Simulation summary

orthorhombic Y3Ir2Si3 [Cmcm, no. 63] was studied in r2SCAN meta-GGA, where its volume per atom equals 19.0 Å³ per atom.
Within DFT (PBEsol), SrMnRhGe2 [I-4m2] is found to have a volume per atom of 18.3 Å³ per atom.
La8Ir4In [C2/m] was studied in r2SCAN meta-GGA, where its volume per atom equals 31.0 Å³ per atom.
tetragonal Ca2PdAu3Zn4 [P-4m2, no. 115] was studied in r2SCAN meta-GGA, where its volume per atom equals 19.3 Å³ per atom.
Within r2SCAN+rVV10, orthorhombic YAgSnTe3 [Cmcm, no. 63] is found to have a volume per atom of 29.1 Å³ per atom.
tetragonal CaPd2As4 [I4/mmm, no. 139] was studied in rev-vdW-DF2, where its volume per atom equals 23.5 Å³ per atom.
Within MACE-MPA-0+D3(BJ) (machine-learned potential), trigonal RbCrTeO6 [P312, no. 149] (at 5 GPa) is found to have a volume per atom of 14.9 Å³ per atom.
Within vdW-DF2, orthorhombic MoC [Cmcm, no. 63] is found to have a volume per atom of 12.5 Å³ per atom.